Computed values

SCAN run on trigonal MgMnSe2 (space group P-3m1) (remark: not the ground state) finished: net magnetic moment = 5.0 μB per formula unit
r2SCAN meta-GGA run on orthorhombic Hf5Co6Al (space group Immm) finished: net magnetic moment = 5.02 μB per formula unit
DFT (PBEsol) run on tetragonal Li2Hg2Al (space group I4mm) finished: net magnetic moment = 0.00 μB per formula unit
r2SCAN+rVV10 run on cubic YNiSb (space group F-43m) finished: net magnetic moment = 0.00 μB per formula unit
r2SCAN meta-GGA run on orthorhombic UTcC2 (space group Pnma) finished: net magnetic moment = 1.09 μB per formula unit
r2SCAN+U run on rhombohedral La2CoAlO6 (space group R-3) finished: net magnetic moment = 0.00 μB per formula unit
r2SCAN meta-GGA run on orthorhombic TaVBe (space group Imma) finished: net magnetic moment = 0.00 μB per formula unit
r2SCAN+U run on orthorhombic Li2Co2(SO4)3 (space group I222) finished: net magnetic moment = 0.00 μB per formula unit